Computed values

## monoclinic TiSn2S4Se2 [C2/m, monoclinic]
rev-vdW-DF2 results
unit cell volume (Z = 2): 411.5 Å³

## trigonal Mg3Hg3Se5Te [P3m1, trigonal]
PET-OMat-S+D3(BJ) (machine-learned potential) results
cell volume V: 342.9 Å³
number of formula units Z: 1
volume per atom: 28.58 Å³

## tetragonal In2AgCuCl8 [P-4, tetragonal]
GGA-PBE results
cell volume: 386.5 Å³
number of formula units Z: 1

## tetragonal Sr2MnO3F [P4/nmm, tetragonal]
r2SCAN+U+rVV10 results
cell volume V: 190.8 Å³
number of formula units Z: 2

## Sr2LaIrO6 [C2/m]
r²SCAN results
unit cell volume (20 atoms): 296.8 Å³

## trigonal GaAl2N3 [P3m1, trigonal]
GGA-PBE results
unit cell volume (Z = 1): 66.22 Å³
volume per atom: 11.04 Å³

## trigonal TiPt4Te6Se4 [P3m1, trigonal]
rev-vdW-DF2 results
unit cell volume (15 atoms): 355.8 Å³

## cubic CsSnI3
PET-OMAD-S (machine-learned potential) results
unit-cell volume: 229.1 Å³
number of atoms in the cell: 5

## Li3NdBi2 [P-3m1]
MACE-MPA-0 (machine-learned potential) results
volume of the unit cell: 142.0 Å³
number of atoms in the cell: 6
volume per atom: 23.67 Å³

## tetragonal MoWAl6 [P4/mmm, tetragonal]
EAM (force field) results
remark: doubtful: it relaxed to a cell whose proportions differ from the given one's by over 8%
conventional cell volume: 134.4 Å³
number of formula units Z: 1

## tetragonal Pb2HfSnO6 [I4/m, tetragonal]
GGA-PBE results
unit cell volume (20 atoms): 280.8 Å³
volume per atom: 14.04 Å³

## wurtzite GaAs [P63mc, hexagonal]
DFT-LDA results
cell volume (Z = 2): 89.25 Å³

## tetragonal Pt2Si
BEEF-vdW results
cell volume (Z = 2): 95.94 Å³

## trigonal MgZn2Te3 [P3m1, trigonal]
GAM results
volume of the unit cell (Z = 1): 196.8 Å³

## rhombohedral Ba4HfSn2RuO12 [R-3m, rhombohedral]
r²SCAN results
volume of the conventional unit cell (hexagonal axes): 892.3 Å³
number of formula units Z: 3

## Ta3Ru4Al [P4/mmm]
r²SCAN results
unit-cell volume (Z = 1): 121.7 Å³

## hexagonal NbP [P-6m2, hexagonal]
PET-OMAD-S (machine-learned potential) results
unit cell volume: 31.07 Å³
number of atoms in the cell: 2
volume per atom: 15.54 Å³

## trigonal GaAl2B3Sb6 [P3m1, trigonal]
GGA-PBEsol results
cell volume: 276.4 Å³
number of formula units Z: 1

## CeCoSi3 [I4mm]
r²SCAN results
unit cell volume: 160.3 Å³
number of atoms in the cell: 10
volume per atom: 16.03 Å³

## BiZn23GaCr7N32 [Cm]
r²SCAN results
volume of the unit cell: 1473 Å³
number of formula units Z: 2

## monoclinic BaPbCdO2Br2 [Cm, monoclinic]
vdW-DF-C09 results
unit cell volume (Z = 2): 329.3 Å³
volume per atom: 23.52 Å³

## monoclinic Sr4Nb2O9 [C2/c, monoclinic]
r²SCAN results
unit cell volume: 1723 Å³
number of formula units Z: 8

## NOClF4 [I4cm]
r2SCAN+D3(BJ) results
unit cell volume (28 atoms): 382.0 Å³

## trigonal Li2PbF6 [P-31m, trigonal]
r2SCAN+rVV10 results
unit cell volume (Z = 1): 110.9 Å³